* monoclinic La4Ga2Sn5 (P2/m): PBEsol with the coupling to phonons linear specific heat coefficient 10.30 mJ/(mol K²)